Simulation summary

At the DFT (r2SCAN) level, RuCa3LiO6 (R-3c) shows an electron effective mass of 4.80 mₑ. According to N12, Sr2SH2 (I4/mmm) has an electron effective mass of 0.48 mₑ. At the HSE06+D3 level, C5FeO5 (C2/c) (under 6 GPa pressure) (remark: doubtful: two programs disagree under rVV10) shows an electron effective mass of 2.90 mₑ. At the DFT (r2SCAN) level, sinoite (disilicon dinitride oxide) shows an electron effective mass of 0.47 mₑ. At the r2SCAN+rVV10 level, CrCsTe2 (R3m) shows an electron effective mass of 1.40 mₑ. At the hybrid DFT (HSE06) level, Cd4S3Te (Cm) shows an electron effective mass of 0.15 mₑ. According to rev-vdW-DF2, PtSSe (P63mc) (remark: doubtful: the gap is so narrow that the bands may be inverted) has an electron effective mass of 0.22 mₑ. According to DFT (PBEsol), BaSrAg4S4 (C2/m) has an electron effective mass of 0.15 mₑ. According to r2SCAN+rVV10, C13H14N2O6S (P-1) has an electron effective mass of 7.10 mₑ. At the AM05 level, Ga2Al4P3Sb3 (P-4m2) (P-4m2 order with 22% unlike pairs) shows an electron effective mass of 0.13 mₑ. According to r2SCAN+D3(BJ), C7H5NS5 (P-1) (-0.5% uniaxial strain along [100]) has an electron effective mass of 1.65 mₑ. According to DFT (r2SCAN), ScLiNaF5 (C2/c) has an electron effective mass of 5.80 mₑ. According to DFT (r2SCAN), Na2InGaSe4 (Amm2) has an electron effective mass of 0.19 mₑ. According to DFT (PBEsol), cesium hexafluoroaurate (R-3) (remark: doubtful) has an electron effective mass of 3.66 mₑ. At the DFT (r2SCAN) level, titanium orthosilicate (F-43m) shows an electron effective mass of 4.40 mₑ. According to DFT (PBEsol), BiCd3Cl3 (Pm) (remark: doubtful: the cells may differ in a second way, such as a distortion that only some of them made, so their differences needn't come from the stated change) has an electron effective mass of 0.29 mₑ. At the r2SCAN+rVV10 level, CdIn2Se4 (P-42m) shows an electron effective mass of 0.16 mₑ. In experiments on it, the electron mass is 0.15 m_e (α, 300 K, thermoelectric power). According to DFT (PBEsol), RhAgS2 (R3m) has an electron effective mass of 0.25 mₑ. According to DFT (r2SCAN), 36H-silicon carbide has an electron effective mass of 0.49 mₑ. Experimentally, SiC (α, wurtzite, P63mc) has an electron mass of 0.6 m_e. At the TASK level, ZrMgLi2SeS3 (Pm) shows an electron effective mass of 0.47 mₑ. At the r2SCAN+rVV10 level, Ba2Ac2S5 (Cmce) shows an electron effective mass of 0.87 mₑ. According to r2SCAN+U, Au2NiTlO6 (C2/c) has an electron effective mass of 2.70 mₑ. According to DFT (PBEsol), PdBaO3 (P63mc) has an electron effective mass of 1.50 mₑ. According to r2SCAN+rVV10, C2H6S2 (P212121) has an electron effective mass of 1.42 mₑ. At the DFT (r2SCAN) level, HfY2O5 (C2/c) shows an electron effective mass of 2.30 mₑ. According to rVV10, C10H8N6 (P21/c) (+1.12% shear strain between [100] and [010]) has an electron effective mass of 3.30 mₑ. At the DFT (PBEsol) level, Sn2ScLa3Sr2O12 (R3) shows an electron effective mass of 0.53 mₑ. According to DFT (r2SCAN), ZnCd4O5 (I4) has an electron effective mass of 0.16 mₑ. According to DFT (r2SCAN), Sr2CaAs2O8 (R-3m) has an electron effective mass of 0.44 mₑ. At the r2SCAN+rVV10 level, Pu3PaK3Se8 (R-3m) shows an electron effective mass of 43.00 mₑ. According to DFT (r2SCAN), Mg5PbSe6 (C2/m) has an electron effective mass of 0.41 mₑ. According to r2SCAN+rVV10, C11H19N3O6 (P-1) has an electron effective mass of 10.00 mₑ.